Simulation summary

Crystal	Space group	Functional	K_0 [GPa]
tetragonal In3BiTe4	I4/mmm, tetragonal	r2SCAN+rVV10	47
orthorhombic Ba4TeSe2S	Imma, orthorhombic	r2SCAN+rVV10	39
orthorhombic ordered Sr0.5Ca0.5Zn	Pmc21, orthorhombic	r2SCAN	30
rhombohedral Cu2Rh7La3	R-3m, rhombohedral	r2SCAN	151
CaMnCr4Se8	F-43m	MACE-MPA-0 (machine-learned potential)	63
orthorhombic La3CS2	Fddd, orthorhombic	r2SCAN	87
orthorhombic Bi2CoY6	Imm2, orthorhombic	r2SCAN	57
triclinic K4Na2Pd(HIO6)2·8H2O	P-1, triclinic	r2SCAN	36
monoclinic ordered Sn0.5Ge0.5Te	P21/c, monoclinic	r2SCAN+rVV10	26
palmierite-type barium orthovanadate	-	r2SCAN	79
rhombohedral AlCuNiY	R3m, rhombohedral	r2SCAN	91
hexagonal PdSrP	P63/mmc, hexagonal	PET-MAD-S 1.6 (machine-learned potential)	76